Calculated properties

| crystal | theory | remark | Young's modulus [GPa] | average coordination number | average bond length d_avg [Å] | formation energy E_f [eV atom⁻¹] | mean normal stress (positive in compression) [GPa] |
|---|---|---|---|---|---|---|---|
| melt-quenched amorphous Si0.77N0.23 (ρ = 2.579 g/cm³) | r2SCAN+rVV10 | a learned potential made the glass | 146 | 3.78 | 2.135 | -0.203 | 0.62 |